Computed values

With BEEF-vdW, we obtain for Sc₄Al₃N₇ (space group R3m) a volume of the conventional unit cell (hexagonal axes, 42 atoms) of 429.4 Å³.

Calculations on Na₇TaO₆ (space group R3) with r²SCAN yield a cell volume (hexagonal axes, 42 atoms) of 542.6 Å³.

With r2SCAN+rVV10, we obtain for Ca₂CuAuN (space group P4/mmm) a unit-cell volume of 90.40 Å³ and a number of formula units Z of 1.

Calculations on diamond (carbon) with r2SCAN-L yield a unit cell volume (8 atoms) of 45.50 Å³ and a volume per atom of 5.688 Å³.

With vdW-DF2, we obtain for SnSi₄O₉ (space group C2) a cell volume V of 332.0 Å³ and a number of atoms in the cell of 28.

Calculations on TiRuWN₃ (space group P-6) with r²SCAN yield a volume of the conventional unit cell (6 atoms) of 59.08 Å³.

With r²SCAN, we obtain for Ta₂Ru₃ (space group I4/mmm) a unit cell volume of 156.1 Å³ and a number of atoms in the cell of 10.

With DFT-LDA, we obtain for InAlN2 (space group P-6m2) a volume of the unit cell of 48.97 Å³, a number of atoms in the cell of 4 and a volume per atom of 12.24 Å³.

Calculations on LaNbF₇ (space group C2/m) with r2SCAN+rVV10 yield a unit cell volume of 495.7 Å³, a number of atoms in the cell of 36 and a volume per atom of 13.77 Å³.

With PET-MAD-S 1.6 (machine-learned potential), we obtain for Rb₂WBr₆ (space group Fm-3m) a volume of the conventional unit cell of 1146 Å³ and a number of formula units Z of 4.

Calculations on Li₂TaAsO₆ (space group P4/m) with PET-OMat-S (machine-learned potential) yield a volume of the conventional unit cell (Z = 1) of 105.1 Å³.

Calculations on SrZnBiH (space group P3m1) with r²SCAN yield a conventional cell volume of 90.16 Å³ and a number of formula units Z of 1.

Calculations on Y2Co2CSn2 (space group C2/m) with r²SCAN yield a volume of the conventional unit cell (14 atoms) of 260.5 Å³.

Calculations on HfTi₃C₄ (space group R-3m) with GGA-PBEsol yield a unit cell volume (hexagonal axes, 24 atoms) of 251.8 Å³.

With HSE, we obtain for B1 barium sulfide a unit cell volume (Z = 4) of 262.7 Å³.

With r2SCAN+U, we obtain for TiGeMoO₆ (space group P-31c) a volume of the conventional unit cell (Z = 2) of 186.5 Å³ and a volume per atom of 10.36 Å³.

With r²SCAN, we obtain for KPaO₂Se (space group P4mm) a cell volume (Z = 1) of 106.3 Å³.

With r²SCAN, we obtain for AgAu₄In₅ (space group Pm) a unit-cell volume of 217.7 Å³ and a number of formula units Z of 1.

Calculations on TaReGe (space group Ima2) with r²SCAN yield a conventional cell volume (Z = 12) of 560.9 Å³.

Calculations on niobium tin carbide MAX phase (space group P6₃/mmc) with rev-vdW-DF2 yield a unit cell volume of 126.8 Å³, a number of atoms in the cell of 8 and a volume per atom of 15.85 Å³.

With r²SCAN, we obtain for LiY₂Ga₃ (space group P3m1) a unit cell volume of 123.3 Å³ and a number of atoms in the cell of 6.

With GGA-PBEsol, we obtain for ScWB₂ (space group Amm2) a cell volume V (Z = 2) of 89.24 Å³.

With RPBE, we obtain for fluorite-type SrCl2 (space group Fm-3m) a conventional cell volume (12 atoms) of 370.7 Å³ and a volume per atom of 30.89 Å³.

Calculations on CaSb4Te7 (space group P-3m1) with HSE06+D3 yield a unit cell volume (Z = 1) of 367.0 Å³ and a volume per atom of 30.58 Å³.